At the PBEsol+DMFT level, Co3CuAl2 (P3m1) (pressure: 4.5 GPa) shows an electronic heat capacity coefficient γ of 40.806 mJ/(mol K²).
At the PBEsol+DMFT level, WCo5 (P-62m) shows an electronic heat capacity coefficient γ of 37.476 mJ/(mol K²).
At the PBEsol+DMFT level, Rh2In2Sn (P-3m1) shows an electronic heat capacity coefficient γ of 5.180 mJ/(mol K²).
At the PBEsol+DMFT level, Ba2Cu2SO3 (Fmmm) shows an electronic heat capacity coefficient γ of 5.864 mJ/(mol K²).
According to PBEsol+DMFT, A15 V3Sb (Pm-3n) has an electronic heat capacity coefficient γ of 5.676 mJ/(mol K²).
At the PBEsol+DMFT level, CrFeIr2 (Pmmm) (+2% (001) biaxial strain) shows an electronic heat capacity coefficient γ of 39.232 mJ/(mol K²).
At the PBEsol+DMFT level, Ni2In3 (P-3m1) shows an electronic heat capacity coefficient γ of 4.585 mJ/(mol K²).
At the PBEsol+DMFT level, 1T-VS2 (P-3m1) shows an electronic heat capacity coefficient γ of 10.317 mJ/(mol K²).
At the PBEsol+DMFT level, PtMn4 (I4/m) (remark: not the ground state) shows an electronic heat capacity coefficient γ of 43.520 mJ/(mol K²).
At the PBEsol+DMFT level, chromium(III) phosphide (CrP) (Cmcm) shows an electronic heat capacity coefficient γ of 6.236 mJ/(mol K²).
According to PBEsol+DMFT, CrMn2Si(110) (P4/mmm) (slab thickness = 5.9 Å) has an electronic heat capacity coefficient γ of 29.608 mJ/(mol K²).
At the PBEsol+DMFT level, ZrCo2P2 (I4/mmm) shows an electronic heat capacity coefficient γ of 20.315 mJ/(mol K²).
At the PBEsol+DMFT level, a 2D slab of VSn2Se6 (C2/m) (1L nanosheet) shows an electronic heat capacity coefficient γ of 44.838 mJ/(mol K²).
According to PBEsol+DMFT, Co6NiPd (Pmm2) has an electronic heat capacity coefficient γ of 132.80 mJ/(mol K²).
At the PBEsol+DMFT level, a slab cut parallel to the (111) plane of Ti6Al2C (about 14 Å thick, orientation given in the ordered crystal's axes, with cadmium in place of the outermost aluminum) shows an electronic heat capacity coefficient γ of 54.639 mJ/(mol K²).
At the PBEsol+DMFT level, RuPd2NiSi4 (Pm) shows an electronic heat capacity coefficient γ of 4.560 mJ/(mol K²).
According to PBEsol+DMFT, CoPtAs (P4/nmm) has an electronic heat capacity coefficient γ of 2.628 mJ/(mol K²).
According to PBEsol+DMFT, a slab cut parallel to the (0001) plane of elemental iron (Fe) (thickness ≈ 8 Å, In substituted for the outermost Fe) has an electronic heat capacity coefficient γ of 6.496 mJ/(mol K²).
According to PBEsol+DMFT, MoAl2 (Cmcm) has an electronic heat capacity coefficient γ of 2.586 mJ/(mol K²).
At the PBEsol+DMFT level, Sr2PdPt (R3m) (with the lattice vectors of Sr2PdCu) shows an electronic heat capacity coefficient γ of 7.088 mJ/(mol K²).
At the PBEsol+DMFT level, Pd7Pb (Fm-3m) shows an electronic heat capacity coefficient γ of 17.776 mJ/(mol K²).
At the PBEsol+DMFT level, RuAl7 (P4/mmm) shows an electronic heat capacity coefficient γ of 7.704 mJ/(mol K²).
According to PBEsol+DMFT, La2TiTe (R-3m) (remark: not the ground state) has an electronic heat capacity coefficient γ of 72.72 mJ/(mol K²).
According to PBEsol+DMFT, WTi2IrO8 (Cmm2) (-0.75% uniaxial strain along [001]) has an electronic heat capacity coefficient γ of 6.90 mJ/(mol K²).